Simulation summary

Ag16Ge7SiO24 (P1) by a calculation of effective masses (r2SCAN on HSE06's structure, without spin-orbit coupling) => average hole effective mass 2.62 m_e, mh* along the lightest direction 2.12 m_e, maximum eigenvalue of the hole effective-mass tensor 4.67 m_e, hole DOS mass 3.51 m_e, vertical energy spacing from the valence band edge to the next band below 0.16 eV, closest approach in energy of the top valence band to the next lower band around the VBM 0.01 eV
Nb3S (C2), tantalum replacing niobium (TaNb) (4-fold site), 1 in every 24 substituted by HSE => electronic DOS in a window of about ±0.4 eV centered on the Fermi energy 0.423 states/eV per atom
Cs6K3AlBi4 (P6_3/mmc) by r2SCAN+rVV10 => size of the K NMR quadrupolar coupling CQ 2.38 MHz, position of the highest-frequency peak in the potassium NQR spectrum 1.20 MHz, principal component of the electric field gradient at the aluminum site 3.90 ×10²¹ V/m², Al quadrupolar asymmetry parameter ηQ 0.00, size of the Al NMR quadrupolar coupling CQ 13.8 MHz, position of the highest-frequency peak in the aluminum NQR spectrum 4.15 MHz
a-Ta-Bi-Ti-Nb-O (cation ratio Ta:Bi:Ti:Nb = 50:30:12:8) by r2SCAN+rVV10 (remark: a learned potential made the glass; this method failed its lab check; its conductivities tend to be low) => vibrational thermal conductivity at 600 K in the Allen–Feldman model 0.743 W/(m K)